According to MACE-MPA-0 (machine-learned potential), neutral V_Ga in a sheet of B1 Ga1 N1 P1 (vs. pure elements, 32 atoms/cell) has an energy of formation of 1.79 eV. At the DFT-HSE06 level, Br1 Cl6 H1 Tc1 (space group P1) shows a computed smallest valence-to-conduction band separation at the same k-point of 2.73 eV. According to dielectric-dependent PBE0, a-Mg0.5Si0.5O1.29N0.14 on a monolayer WS2 substrate (remark: a learned potential made the glass; this method failed its lab check) has a computed insulator band gap of 6.699 eV. According to DFT-r2SCAN, U3Co7B2 (space group P63/mmc) has a bulk modulus K of 192 GPa. At the DFT-r2SCAN level, Cu1 Mg5 O6 (space group C2/m) shows a single-crystal elastic constant C46 of -22.4 GPa. At the r²SCAN+rVV10 level, ordered Rb2.5Na0.5As (space group P63/mmc) shows an electric field gradient Vzz at Na of -3.88 ×10²¹ V/m², a ηQ(Na) of 0.00, a magnitude of CQ(Na) of 9.76 MHz, a Na NQR frequency ν_NQR (highest line) of 4.88 MHz, an electric field gradient Vzz at As of 2.49 ×10²¹ V/m² and a ηQ(As) of 0.00. At the r²SCAN+U shifted to the HSE06 gap level, Cd2 Mn1 O8 P2 (space group P-1) shows a static index of refraction (electronic only) of 1.72, an ion-clamped dielectric constant of 2.96, an index of refraction n for 589 nm light of 1.74, a static electronic birefringence of 0.033, a refractive-index anisotropy at 589 nm of 0.035 and an Abbe no. of 52. At the r²SCAN+rVV10 level, Li1 Np1 S4 Sb1 (space group Imma) shows a largest sphere-integrated spin magnetic moment of 2.94 μ_B. According to r²SCAN+U, Cr1 F3 O1 (space group P41) has a magnitude of CQ(O) of 1.75 MHz and an O NQR frequency ν_NQR (highest line) of 0.472 MHz. At the r²SCAN+U level, Fe2 Ni1 O4 (space group Pmma) shows a heat of formation of -1.57 eV atom⁻¹. When Fe2 Ni1 O4 (Fd-3m) is measured, the formation enthalpy is -1081.1 kJ/mol. According to DFT-HSE06, a nearest-neighbor C_Si–Hf_Si pair in quartz (SiO2) (space group P3221) (remark: C_Si–Hf_Si(-2) can rearrange into a lower defect; C_Si–Hf_Si(-2) has rearranged away from the named sites; the host may rearrange around C_Si–Hf_Si(-2); C_Si–Hf_Si can rearrange into a lower defect) has a metastable (2-/-) CTL above the VBM of 6.61 eV and a metastable (2-/-) CTL below the CBM of 1.17 eV. According to PET-OMat-S (machine-learned potential), Hg4 Mg2 Se3 Te3 (space group P1) has a GH of 13.10 GPa, a VRH-averaged elastic modulus E of 35.20 GPa, a highest Gamma-point phonon wavenumber of the calculated cell of 272.3 cm^-1, an excess enthalpy over a mechanical mixture of Imm2 MgHg2Te3 and Imm2 MgHg2Se3 of 18.63 meV atom⁻¹, a ν_VRH of 0.344 and a vL (polycrystal) of 2.974 km s⁻¹. According to DFT-HSE06, Sc1 Se3 Si1(0001) surface (space group R-3) (top layer 3 Se, then Si, from the bulk band edges) has a surface ionization potential of 6.66 eV. According to DFT-r2SCAN, Ir5 La2 P2 (space group P4/mmm) has a CIE 1976 lightness of 79, a colour parameter a* of 2, a b* (CIELAB color) of 4 and a CIELAB chroma of 4. At the BEEF-vdW level, Br3 Cl3 Li1 Na5 (space group P1) (remark: doubtful) shows a mh* (harmonic average over directions) of 2.544 mₑ. At the HSE06+D3(BJ) level, a two-dimensional structure of Nb1 S2 Se2 Sn1 (space group C2/m) (1 ML) shows a computed electronic band gap of 0.00 eV. According to DFT-r2SCAN, monoclinic As2Te3 has an e-ph coupling parameter for 0.1 doped holes per atom using the r²SCAN functional of 0.74, a r2SCAN logarithmically averaged phonon energy ħω_log at a doping of 0.1 holes per atom of 4.7 meV, a superconducting Tc from an anisotropic r2SCAN calculation at a hole concentration of 0.1 per atom of 2.1 K and a superconducting critical temperature Tc at a hole concentration of 0.1 per atom in r2SCAN of 2.0 K. According to r²SCAN+SOC, hole-type charge carriers in In1 Sb1 Se1 (space group Pm) (remark: The undoped crystal's own electrons and holes change the coefficient by 10 μV/K or more up to 10¹⁸ per cm³ at 900 K, and the second set's often at heavier doping and lower temperature too. Those values hang on the gap, and on giving electrons and holes the same relaxation time. r2SCAN usually makes a gap too narrow. HSE06 gives these bands a gap of 1.30 eV) has a S at carrier concentration 1e+18 cm⁻³ and T = 900 K of 594 uV/K, a S at carrier concentration 1e+19 cm⁻³ and T = 900 K of 421 uV/K, a S at carrier concentration 1e+20 cm⁻³ and T = 900 K of 228 uV/K and a S at carrier concentration 1e+21 cm⁻³ and T = 900 K of 72 uV/K. According to r²SCAN+rVV10 shifted to the HSE06 gap, Bi1 Ca4 I5 (space group C2/m) has a computed energy difference ΔE (absorption onset minus band gap) of 0.06 eV, a direct absorption onset at α = 10 μm⁻¹ of 3.18 eV, a direct absorption coefficient at 589 nm of 2.3 per μm and a η_max of an ideal 0.5 μm thick solar cell (direct transitions only) of 19.9 %. According to DFT-r2SCAN, Mg2AlBO4F2 (space group Pnma) has a net magnetization of 0.00 μB/atom. At the r²SCAN+rVV10 level, Hg2 I6 Pa1 Tl2 (space group C2/m) shows a magnitude of the Pa spin magnetic moment with spin-orbit coupling of 0.96 μ_B. According to DFT-HSE06, Na6Zn(SO4)4·2H2O (space group P-1) has a computed smallest valence-to-conduction band separation at the same k-point of 7.18 eV. At the r²SCAN+rVV10 level, Cu2 Se4 W1 (space group I-42m) shows an average Cu vibrational frequency ωav of 150 cm^-1, an average W vibrational frequency ωav of 171 cm^-1 and an average Se vibrational frequency ωav of 163 cm^-1. According to r²SCAN+U shifted to the HSE06 gap, Fe1 O3 Rb3 (space group C2/m) has a refractive index at 33° from [001] at a wavelength of 589 nm of 1.74, a refractive index n along [010] at λ = 589 nm of 1.82 and a n(589 nm) at 46° from the a axis of 1.85.